Compound & Symmetry & Case & Theory & Surface electron affinity [eV] \\
\hline
silver tetrafluoroaurate(112) & I4/mcm & outermost layer F, subsurface 2 F, from the bulk band edges & HSE06 hybrid DFT & 5.80 \\